DFT results

Ni2GeSi in Pmm2 was studied in PET-OMat-S (machine-learned potential), where its unit cell volume equals 49.62 Å³ and its number of formula units Z equals 1.
C₁₀H₆Br₂AuI₄N₂ in No. 2 was studied in rVV10, where its unit cell volume equals 449.2 Å³, its number of atoms in the cell equals 25 and its volume per atom equals 17.97 Å³.
GaAl3O6 in R3 was studied in PBE, where its unit cell volume (hexagonal axes) equals 272.3 Å³, its number of formula units Z equals 3 and its volume per atom equals 9.076 Å³.
CuInW₂O₈ in No. 15 was studied in r2SCAN, where its unit cell volume equals 555.4 Å³, its number of formula units Z equals 4 and its volume per atom equals 11.57 Å³.
Within PET-OMAD-S (machine-learned potential), HfAuAl in No. 216 is found to have a unit cell volume of 240.9 Å³ and a number of atoms in the cell of 12.
Within MACE-MPA-0 (machine-learned potential), Ta₆CSb in No. 148 is found to have a unit cell volume (hexagonal axes, Z = 3) of 404.7 Å³ and a volume per atom of 16.86 Å³.
Within r2SCAN+rVV10, Ge₇Te₈ in No. 225 is found to have a unit cell volume of 1598 Å³ and a number of formula units Z of 4.
Heusler ScNi2Sn in Fm-3m was studied in SCAN, where its unit cell volume (16 atoms) equals 236.5 Å³ and its volume per atom equals 14.78 Å³.
Within optB88-vdW, GeSb2S4 in I-4m2 is found to have a unit cell volume of 341.4 Å³ and a number of formula units Z of 2.
Within r2SCAN+rVV10, Ca2Cu2ThSe5 in C2/m is found to have a unit cell volume (Z = 2) of 471.2 Å³.
Within LDA, chalcopyrite ZnSnAs₂ is found to have a unit cell volume of 398.5 Å³ and a number of formula units Z of 4.
Within r2SCAN, Zr₃TlIn₂ in No. 123 is found to have a unit cell volume of 132.8 Å³ and a number of formula units Z of 1.
Within PBE, TiRuO4 in P21/c is found to have a unit cell volume of 117.7 Å³ and a number of atoms in the cell of 12.
wurtzite GaSb in P63mc was studied in MACE-MPA-0+D3(BJ) (machine-learned potential), where its unit cell volume (4 atoms) equals 114.5 Å³ and its volume per atom equals 28.63 Å³.
TlGaSeTe in No. 160 was studied in PBE+D4, where its unit cell volume (hexagonal axes) equals 358.7 Å³ and its number of atoms in the cell equals 12.
Within PET-OMat-S (machine-learned potential), Tl₂FeGeTe₄ in No. 121 is found to have a unit cell volume of 517.2 Å³ and a number of formula units Z of 2.